Computed values

Crystal; Symmetry; Theory; Remark; Result
SrF2; P4/nmm; PBE0; -; "unit-cell volume 91.80 Å³; number of atoms in the cell 6"
Sc5HfSe8; Immm; r2SCAN; -; unit-cell volume (28 atoms) 633.6 Å³
CsCuBr2; P4/nmm; r2SCAN; -; unit-cell volume (Z = 2) 254.2 Å³
GeC; P-6m2; PBEsol; -; "unit-cell volume 21.94 Å³; number of atoms in the cell 2"
CaMgW2O8; C2/m; HSE06; -; "unit-cell volume 363.1 Å³; number of atoms in the cell 24"
HgIn2Te4; I-42m; vdW-DF2; -; unit-cell volume (14 atoms) 565.3 Å³
Nb2Pt; P4/nmm; WC; -; unit-cell volume (6 atoms) 101.6 Å³
VNi2; I4/mmm; HSE06; -; unit-cell volume (Z = 2) 67.11 Å³
Rh2ZnPdBi8; I4/mmm; HSE06; -; "unit-cell volume (24 atoms) 619.5 Å³; volume per atom 25.81 Å³"
CuAgIn2Te4; I-4; LDA; -; unit-cell volume (16 atoms) 479.6 Å³
Cu3FeSb2; P4mm; PBE; -; "unit-cell volume 98.92 Å³; number of formula units Z 1"
LaAgSi; P63/mmc; r2SCAN; -; "unit-cell volume (Z = 2) 142.0 Å³; volume per atom 23.67 Å³"
VS2; R3m; LDA; doubtful; "unit-cell volume (hexagonal axes) 140.1 Å³; number of atoms in the cell 9; volume per atom 15.57 Å³"
CsCuIF; P3m1; r²SCAN+rVV10; -; "unit-cell volume 113.2 Å³; number of atoms in the cell 4"
MgHfNi2; Cmmm; r²SCAN+rVV10; -; "unit-cell volume (8 atoms) 120.3 Å³; volume per atom 15.04 Å³"
Si2CGe; R3m; PBEsol; -; "unit-cell volume (hexagonal axes) 179.8 Å³; number of formula units Z 3"